When Rb4CaMn3F12 (Im-3m) is calculated with HSE06 hybrid DFT, the theoretical bandgap is 5.35 eV.